Calculated properties

When RbY5Se8 (space group C2/m) is calculated with r²SCAN+SOC, the VB split-off energy is 0.37 eV, the valence-band spin splitting is 0.00 meV, the VB spin-splitting coefficient α is 0.00 eV Å, the conduction band spin-splitting energy is 0.00 meV and the conduction band spin splitting parameter αc is 0.00 eV Å. We ran r²SCAN+SOC on MgGa2Te3Se (space group P1) and found that its VB split-off energy is 0.73 eV, its valence-band spin splitting is 18 meV, its VB spin-splitting coefficient α is 0.31 eV Å, its conduction band spin-splitting energy is 14 meV and its conduction band spin splitting parameter αc is 0.33 eV Å. We ran r²SCAN+SOC on ordered Sr0.75Ca0.25S (space group P4/mmm) and found that its VB split-off energy is 0.10 eV, its valence-band spin splitting is 0.00 meV, its VB spin-splitting coefficient α is 0.00 eV Å, its conduction band spin-splitting energy is 0.00 meV and its conduction band spin splitting parameter αc is 0.00 eV Å. We ran r²SCAN+SOC on half-Heusler ScRhTe and found that its VB split-off energy is 0.24 eV, its valence-band spin splitting is 0.00 meV and its conduction band spin-splitting energy is 0.00 meV. We ran r²SCAN+SOC on In2AlAs3 (space group I-4m2) and found that its VB split-off energy is 0.33 eV, its valence-band spin splitting is 0.00 meV and its conduction band spin-splitting energy is 0.00 meV. When SrLaAgSeS2 (space group Cmcm) is calculated with r²SCAN+SOC, the VB split-off energy is 0.12 eV, the valence-band spin splitting is 0.00 meV, the VB spin-splitting coefficient α is 0.00 eV Å, the conduction band spin-splitting energy is 0.00 meV and the conduction band spin splitting parameter αc is 0.00 eV Å. When Cu4HfTe4 (space group I-42m) is calculated with r²SCAN+SOC, the VB split-off energy is 0.19 eV, the valence-band spin splitting is 0.00 meV and the conduction band spin-splitting energy is 56 meV. We ran r²SCAN+SOC on RbK2RhH6 (space group Fm-3m) and found that its VB split-off energy is 0.21 eV, its valence-band spin splitting is 0.00 meV, its VB spin-splitting coefficient α is 0.00 eV Å, its conduction band spin-splitting energy is 0.00 meV and its conduction band spin splitting parameter αc is 0.00 eV Å.